First-principles data

Q: What does r²SCAN give for AlB2P3 (space group P3m1)?
A: The unit cell volume (Z = 1) is 86.70 Å³.

Q: What does r2SCAN+D3 give for spinel mercury thioindate?
A: The conventional cell volume (56 atoms) is 1291 Å³ and the volume per atom is 23.06 Å³.

Task: estimate the r²SCAN result for Ti3Hf (space group Amm2).
Answer: conventional cell volume 149.0 Å³ and number of formula units Z 2

Q: What does MACE-MPA-0 (machine-learned potential) give for Hg2ZnTe3 (space group P3m1, no. 156)?
A: The volume of the unit cell is 207.3 Å³, the number of formula units Z is 1 and the volume per atom is 34.55 Å³.

Task: estimate the r²SCAN result for CoNi2Zn (space group I4/mmm, no. 139).
Answer: cell volume (8 atoms) 89.68 Å³

Q: What does GGA-PBE give for MgZnO2 (space group Pmn21)?
A: The unit cell volume is 98.24 Å³, the number of formula units Z is 2 and the volume per atom is 12.28 Å³.

Task: estimate the GGA-PBEsol result for B4 magnesium selenide.
Answer: volume of the unit cell 104.6 Å³ and number of atoms in the cell 4

Q: What does r2SCAN+U give for NiTc2O8 (space group P-3m1, no. 164)?
A: The volume of the conventional unit cell (11 atoms) is 173.1 Å³ and the volume per atom is 15.74 Å³.

Q: What does PET-OMat-S (machine-learned potential) give for Ir3Si2 (space group P-3m1, no. 164)?
A: The volume of the unit cell is 72.27 Å³ and the number of formula units Z is 1.

Task: estimate the PBE+D3(BJ) result for BiSbTe3 (space group R3m).
Answer: volume of the conventional unit cell (hexagonal axes) 487.8 Å³, number of formula units Z 3 and volume per atom 32.52 Å³

Q: What does GGA-PBEsol give for bcc Fe (space group Im-3m)?
A: The volume of the conventional unit cell (2 atoms) is 21.71 Å³.

Task: estimate the r²SCAN result for GdCoPb5 (space group P4/mmm, no. 123).
Answer: conventional cell volume (7 atoms) 185.8 Å³

Task: estimate the MACE-MPA-0 (machine-learned potential) result for ScCu5 (space group F-43m, no. 216).
Answer: volume of the unit cell 329.0 Å³, number of atoms in the cell 24 and volume per atom 13.71 Å³

Task: estimate the DFT-LDA result for CaGa2S3Se (space group P1, no. 1).
Answer: unit cell volume 154.4 Å³ and number of formula units Z 1

Task: estimate the rev-vdW-DF2 result for anti-Ruddlesden-Popper Ca4P2O.
Answer: unit cell volume 303.4 Å³, number of formula units Z 2 and volume per atom 21.67 Å³

Q: What does r²SCAN give for Mn4Fe2Ga3 (space group C2/m)?
A: The unit cell volume is 473.4 Å³ and the number of formula units Z is 4.

Task: estimate the rVV10 result for BiTe2Br4 (space group P-1, no. 2).
Answer: cell volume V 499.0 Å³ and number of formula units Z 2

Task: estimate the r2SCAN+rVV10 result for Li5Sr2Al5 (space group P-6m2, no. 187).
Answer: cell volume V 260.9 Å³ and number of atoms in the cell 12

Q: What does WC give for K4Na2PSb (space group P-6m2)?
A: The unit cell volume (8 atoms) is 266.8 Å³.

Task: estimate the r²SCAN result for Y4AlSb5 (space group I4/m, no. 87).
Answer: unit cell volume 579.8 Å³, number of atoms in the cell 20 and volume per atom 28.99 Å³

Q: What does GGA-PBE give for Ag2CuAl (space group I-4m2, no. 119)?
A: The volume of the conventional unit cell (8 atoms) is 125.1 Å³ and the volume per atom is 15.64 Å³.

Q: What does SevenNet-l3i5 (machine-learned potential) give for Nb2CAs MAX phase?
A: The conventional cell volume (Z = 2) is 116.9 Å³ and the volume per atom is 14.61 Å³.

Task: estimate the r²SCAN result for Mg2CdS3 (space group P3m1, no. 156).
Answer: volume of the conventional unit cell 443.8 Å³, number of atoms in the cell 24 and volume per atom 18.49 Å³

Task: estimate the MS0 result for In3PAs2 (space group I-4m2, no. 119).
Answer: unit cell volume 332.4 Å³ and number of formula units Z 2